Formula & Symmetry & Method & Volume of the conventional unit cell [Å³] & Number of formula units Z \\
\hline
orthorhombic Ba2Sr3Pd & No. 71 & r2SCAN meta-GGA & 612.6 & 2 \\